{"formula": "tetragonal BiSn8", "sg": "I4/mmm", "xc": "DFT (r2SCAN)", "density of states at the Fermi level with spin-orbit coupling [per eV per atom]": 0.52}
{"formula": "cubic OSc3Sn", "sg": "Pm-3m", "xc": "DFT (r2SCAN)", "density of states at the Fermi level with spin-orbit coupling [per eV per atom]": 1.03}
{"formula": "Gd2Cu2Tl", "sg": "Cmmm", "xc": "DFT (r2SCAN)", "density of states at the Fermi level with spin-orbit coupling [per eV per atom]": 0.68}
{"formula": "tetragonal Ge2IrPtSr", "sg": "P4/nmm", "xc": "DFT (r2SCAN)", "density of states at the Fermi level with spin-orbit coupling [per eV per atom]": 0.38}
{"formula": "orthorhombic Ag2Au", "sg": "Immm", "xc": "DFT (r2SCAN)", "density of states at the Fermi level with spin-orbit coupling [per eV per atom]": 0.24}
{"formula": "monoclinic Nb2Pd5Pt5", "sg": "C2/m", "xc": "DFT (r2SCAN)", "density of states at the Fermi level with spin-orbit coupling [per eV per atom]": 0.53}
{"formula": "trigonal Bi2HfP2Zr3", "sg": "P3m1", "xc": "DFT (r2SCAN)", "density of states at the Fermi level with spin-orbit coupling [per eV per atom]": 0.25}
{"formula": "orthorhombic B4C4Ta7", "sg": "Immm", "xc": "DFT (r2SCAN)", "density of states at the Fermi level with spin-orbit coupling [per eV per atom]": 0.17, "spin-orbit-corrected cohesive energy E_coh [eV/atom]": 7.95}
{"formula": "Ta2V4Zn3N3", "sg": "C2/c", "xc": "DFT (r2SCAN)", "density of states at the Fermi level with spin-orbit coupling [per eV per atom]": 0.46, "spin-orbit-corrected cohesive energy E_coh [eV/atom]": 5.13}
{"formula": "tetragonal BiGa2Sn2", "sg": "P4/mbm", "xc": "r2SCAN+rVV10", "density of states at the Fermi level with spin-orbit coupling [per eV per atom]": 0.41}
{"formula": "ZrTiBi", "sg": "P4/nmm", "xc": "DFT (r2SCAN)", "density of states at the Fermi level with spin-orbit coupling [per eV per atom]": 0.66}
{"formula": "cubic Eu4O19Re6", "sg": "I23", "xc": "DFT (r2SCAN)", "density of states at the Fermi level with spin-orbit coupling [per eV per atom]": 0.79}
{"formula": "monoclinic Cl3IMo", "sg": "Cc", "xc": "r2SCAN+U+rVV10", "density of states at the Fermi level with spin-orbit coupling [per eV per atom]": 0.15}
{"formula": "tetragonal BHf5N4", "sg": "I4/m", "xc": "DFT (r2SCAN)", "density of states at the Fermi level with spin-orbit coupling [per eV per atom]": 0.23, "spin-orbit-corrected cohesive energy E_coh [eV/atom]": 7.26}
{"formula": "orthorhombic B4Ir3La2Rh2", "sg": "Fmmm", "xc": "DFT (r2SCAN)", "density of states at the Fermi level with spin-orbit coupling [per eV per atom]": 0.28, "spin-orbit-corrected cohesive energy E_coh [eV/atom]": 6.42}
{"formula": "rhombohedral Ca3Hf3N8Ta", "sg": "R-3m", "xc": "DFT (r2SCAN)", "density of states at the Fermi level with spin-orbit coupling [per eV per atom]": 0.23, "spin-orbit-corrected cohesive energy E_coh [eV/atom]": 6.25}
{"formula": "triclinic IrPt6Rh2", "sg": "P-1", "xc": "DFT (r2SCAN)", "density of states at the Fermi level with spin-orbit coupling [per eV per atom]": 1.40, "spin-orbit-corrected cohesive energy E_coh [eV/atom]": 5.30}
{"formula": "Sr2TlSi2", "sg": "Cmmm", "xc": "DFT (r2SCAN)", "density of states at the Fermi level with spin-orbit coupling [per eV per atom]": 0.41}
{"formula": "NiPt3Zn2", "sg": "P4/mmm", "xc": "DFT (r2SCAN)", "density of states at the Fermi level with spin-orbit coupling [per eV per atom]": 0.45, "spin-orbit-corrected cohesive energy E_coh [eV/atom]": 4.21}
{"formula": "orthorhombic Au4Cu3Ti", "sg": "Pmma", "xc": "DFT (r2SCAN)", "density of states at the Fermi level with spin-orbit coupling [per eV per atom]": 0.49}
{"formula": "orthorhombic NiPtSi4Y2", "sg": "Amm2", "xc": "DFT (r2SCAN)", "density of states at the Fermi level with spin-orbit coupling [per eV per atom]": 0.34, "spin-orbit-corrected cohesive energy E_coh [eV/atom]": 5.51}
{"formula": "orthorhombic BMnTa", "sg": "Pmma", "xc": "DFT (r2SCAN)", "density of states at the Fermi level with spin-orbit coupling [per eV per atom]": 0.31, "spin-orbit-corrected cohesive energy E_coh [eV/atom]": 6.20}
{"formula": "monoclinic Au4BaSn", "sg": "C2/m", "xc": "DFT (r2SCAN)", "density of states at the Fermi level with spin-orbit coupling [per eV per atom]": 0.39}
{"formula": "monoclinic CoCrI6", "sg": "C2/c", "xc": "r2SCAN+U+rVV10", "density of states at the Fermi level with spin-orbit coupling [per eV per atom]": 0.77}